We ran r2SCAN+U, at 300 K with vibrations on Na4NiO4 [P-1] and found that its finite-temperature volume V at 300 K (r²SCAN+U, vibrations included) is 13.25 Å³/atom.